Calculated properties

manganese monouranate [No. 65]
functional: hybrid DFT (HSE06)
remark: the magnetic order is undecided
magnetic moment per atom: 0.83 μ_B/atom

BaMn(SO4)2 [No. 150]
functional: r²SCAN+U
magnetic moment per atom: 0.42 μ_B/atom

Ba3Ti2O6 [I4/mmm]
functional: r²SCAN+U
magnetic moment per atom: 0.13 μ_B/atom

ScTiCu [P4/nmm]
functional: DFT (r2SCAN)
magnetic moment per atom: 0.09 μ_B/atom

C10H20MnO12 [No. 2]
functional: r²SCAN+U+rVV10
magnetic moment per atom: 0.12 μ_B/atom

Y17Zr6MoO36 [P1]
functional: DFT (r2SCAN)
remark: the magnetic order is undecided
magnetic moment per atom: 0.00 μ_B/atom

hexagonal FeGe [P6/mmm]
functional: r²SCAN+rVV10
remark: in its own antiferromagnetic order
magnetic moment per atom: 0.00 μ_B/atom
experiment: FeGe (B20, P213): saturation moment per atom 0.5 μB (bulk, field-saturated helimagnet)

Na2RuBr6 [No. 148]
functional: hybrid DFT (HSE06)
magnetic moment per atom: 0.22 μ_B/atom

manganese thiochromite [No. 12]
functional: DFT (r2SCAN)
magnetic moment per atom: 0.00 μ_B/atom
experiment: MnCr2S4 (spinel, Fd-3m): saturation moment per atom 0.171 μB (canted Yafet-Kittel spin structure)

PtSi3 [No. 164]
functional: DFT (r2SCAN)
magnetic moment per atom: 0.00 μ_B/atom

La6As4P [No. 63]
functional: r²SCAN+rVV10
magnetic moment per atom: 0.08 μ_B/atom

Ti4B2N [P21/m]
functional: DFT (r2SCAN)
magnetic moment per atom: 0.00 μ_B/atom

CuF2 [Cmce], on the lattice of AuF2
functional: r²SCAN+D3(BJ)
magnetic moment per atom: 0.33 μ_B/atom

LaCrAs2 [R-3m]
functional: DFT (r2SCAN)
magnetic moment per atom: 0.00 μ_B/atom

HgMnBr5 [No. 2]
functional: r²SCAN+U+rVV10
magnetic moment per atom: 0.57 μ_B/atom

TaWMo2Co12 [No. 187], -1% biaxial strain in the (0001) plane
functional: DFT (r2SCAN)
magnetic moment per atom: 0.39 μ_B/atom

FeRh6Ga5 [No. 65]
functional: DFT (r2SCAN)
magnetic moment per atom: 0.00 μ_B/atom

Fe2Ni3Ag [No. 123]
functional: DFT (PBEsol)
magnetic moment per atom: 1.14 μ_B/atom

kesterite CZGeS
functional: DFT (r2SCAN)
magnetic moment per atom: 0.00 μ_B/atom

K3TlCu2F9 [No. 5]
functional: r²SCAN+U
magnetic moment per atom: 0.00 μ_B/atom

V4Mo2O13 [No. 1]
functional: r²SCAN+U
remark: the magnetic order is undecided
magnetic moment per atom: 0.32 μ_B/atom

Rb2CeNpS6 [No. 225]
functional: r²SCAN+rVV10
magnetic moment per atom: 0.00 μ_B/atom

LaCu7O12 [No. 204]
functional: hybrid DFT (HSE06)
magnetic moment per atom: 0.00 μ_B/atom

VFe14Al [Cmmm]
functional: DFT (r2SCAN)
magnetic moment per atom: 2.10 μ_B/atom